Simulation summary

* Co₅Fe₃ (space group I4mm): r2SCAN meta-GGA ε2^inter(0.5 eV) 35, ε2^inter(0.75 eV) 23, ε2^inter(1 eV) 18, ε2^inter(1.25 eV) 14, ε2^inter(1.5 eV) 16, ε2^inter(2 eV) 17
* BCaRh₂Zn₂ (space group P4/mmm): r2SCAN meta-GGA ε2^inter(3 eV) 12, ε2^inter(5 eV) 4.4
* AlCuSm (space group P6̄2m): r2SCAN meta-GGA ε2^inter(3 eV) 13, ε2^inter(5 eV) 7.9
* AlGaPt₄Sc₂ (space group P4/mmm): r2SCAN meta-GGA ε2^inter(3 eV) 6.7, ε2^inter(5 eV) 9.8
* Hf₃N₆Sc₂Zr (space group C2/m): r2SCAN meta-GGA ε2^inter(3 eV) 1.2, ε2^inter(5 eV) 4.5
* Ag₄GaTe₅ (space group I4/m): r2SCAN+rVV10 ε2^inter(0.5 eV) 92, ε2^inter(0.75 eV) 45, ε2^inter(1 eV) 22, ε2^inter(1.25 eV) 12, ε2^inter(1.5 eV) 7.7, ε2^inter(2 eV) 7.0
* Bi₂LaRh (space group C2/c): r2SCAN+rVV10 ε2^inter(0.5 eV) 48, ε2^inter(0.75 eV) 34, ε2^inter(1 eV) 25, ε2^inter(1.25 eV) 24, ε2^inter(1.5 eV) 23, ε2^inter(2 eV) 18
* Ca₅Pt₂Sb (space group I4/mcm): r2SCAN meta-GGA ε2^inter(0.5 eV) 39, ε2^inter(0.75 eV) 35, ε2^inter(1 eV) 18, ε2^inter(1.25 eV) 12, ε2^inter(1.5 eV) 8.3, ε2^inter(2 eV) 9.2
* As₄Li₅Si₂ (space group C2/m): r2SCAN meta-GGA ε2^inter(0.5 eV) 0.50, ε2^inter(0.75 eV) 0.47, ε2^inter(1 eV) 0.78, ε2^inter(1.25 eV) 0.64, ε2^inter(1.5 eV) 0.44, ε2^inter(2 eV) 0.45
* BaSr3In3 (space group R-3m): r2SCAN meta-GGA ε2^inter(3 eV) 5.4, ε2^inter(5 eV) 4.0
* LaScRuSi2 (space group I-4m2): r2SCAN meta-GGA ε2^inter(0.5 eV) 27, ε2^inter(0.75 eV) 20, ε2^inter(1 eV) 24, ε2^inter(1.25 eV) 24, ε2^inter(1.5 eV) 17, ε2^inter(2 eV) 22
* ordered Pt₂Ge₀.₅Si₀.₅ (space group P4/mmm): r2SCAN meta-GGA ε2^inter(0.5 eV) 23, ε2^inter(0.75 eV) 13, ε2^inter(1 eV) 12, ε2^inter(1.25 eV) 16, ε2^inter(1.5 eV) 18, ε2^inter(2 eV) 16
* In₅Sr (space group P6/mmm): r2SCAN meta-GGA ε2^inter(3 eV) 7.0, ε2^inter(5 eV) 3.2
* Ba₂GaZn₇ (space group P4̄m2): r2SCAN meta-GGA ε2^inter(0.5 eV) 63, ε2^inter(0.75 eV) 35, ε2^inter(1 eV) 32, ε2^inter(1.25 eV) 29, ε2^inter(1.5 eV) 30, ε2^inter(2 eV) 20
* Ca2InGa (space group Fm-3m): r2SCAN meta-GGA ε2^inter(3 eV) 8.6, ε2^inter(5 eV) 4.8
* GaHfNiRh (space group F4̄3m): r2SCAN meta-GGA ε2^inter(3 eV) 16, ε2^inter(5 eV) 15
* Au₇Ga₂In₂ (space group C2/m): r2SCAN meta-GGA ε2^inter(0.5 eV) 124, ε2^inter(0.75 eV) 90, ε2^inter(1 eV) 57, ε2^inter(1.25 eV) 42, ε2^inter(1.5 eV) 29, ε2^inter(2 eV) 19
* Ta5W4Ru (space group P4/mmm): r2SCAN meta-GGA ε2^inter(3 eV) 18, ε2^inter(5 eV) 19
* Sc2Zn3Al3 (space group Pmmm): r2SCAN meta-GGA ε2^inter(0.5 eV) 40, ε2^inter(0.75 eV) 29, ε2^inter(1 eV) 28, ε2^inter(1.25 eV) 25, ε2^inter(1.5 eV) 22, ε2^inter(2 eV) 21
* Cu₃HfTi (space group P4/nmm): r2SCAN meta-GGA ε2^inter(0.5 eV) 38, ε2^inter(0.75 eV) 28, ε2^inter(1 eV) 37, ε2^inter(1.25 eV) 29, ε2^inter(1.5 eV) 26, ε2^inter(2 eV) 25
* Al₂Au₃Cu₃ (space group Immm): r2SCAN meta-GGA ε2^inter(0.5 eV) 67, ε2^inter(0.75 eV) 43, ε2^inter(1 eV) 36, ε2^inter(1.25 eV) 21, ε2^inter(1.5 eV) 14, ε2^inter(2 eV) 7.4
* MgRhSn₄ (space group I4/mcm): r2SCAN meta-GGA ε2^inter(0.5 eV) 64, ε2^inter(0.75 eV) 46, ε2^inter(1 eV) 42, ε2^inter(1.25 eV) 36, ε2^inter(1.5 eV) 31, ε2^inter(2 eV) 26
* MoSi₆Ti₂ (space group C222): r2SCAN meta-GGA ε2^inter(0.5 eV) 37, ε2^inter(0.75 eV) 27, ε2^inter(1 eV) 23, ε2^inter(1.25 eV) 19, ε2^inter(1.5 eV) 17, ε2^inter(2 eV) 15
* BaGaPt₃Si (space group Cmcm): r2SCAN meta-GGA ε2^inter(0.5 eV) 27, ε2^inter(0.75 eV) 20, ε2^inter(1 eV) 18, ε2^inter(1.25 eV) 14, ε2^inter(1.5 eV) 13, ε2^inter(2 eV) 11